Crystal, Space group, System, Method, Result, experiment
ordered Mg0.5Zn0.5O, P4/mmm, -, evGW0@r2SCAN, computed VBM–CBM gap 4.09 eV, Mg0.5Zn0.5O (alloy): band gap 4.5 eV (film)
In2GaAlTe4, C2, -, r2SCAN+rVV10 shifted to the HSE06 gap, computed energy difference ΔE (absorption onset minus band gap) 0.17 eV; direct optical absorption onset E_onset at 10 μm⁻¹ 1.31 eV; direct optical absorption coefficient α at λ = 589 nm 25 per μm; ideal PCE at 0.5 μm absorber thickness (direct transitions only) 23.4 %, -
Ba2YO3F, P4/nmm, "Ca substituting for Ba (5-fold site), 1 in 8", HSE06, computed width of the largest electronic gap close to EF 4.858 eV; computed energy gap between occupied and unoccupied states 4.858 eV, -
AgMgGaSe3, Cm, -, r2SCAN+rVV10, average atomic basin volume of silver from Bader analysis 23.5 Å3; average atomic basin volume of magnesium from Bader analysis 6.8 Å3; average atomic basin volume of gallium from Bader analysis 14.8 Å3; average atomic basin volume of selenium from Bader analysis 35.1 Å3, -